DFT results

Ni5Pt3O12 in P1
functional: r2SCAN
remark: the magnetic order is undecided
magnetic moment: 4.0 μB per formula unit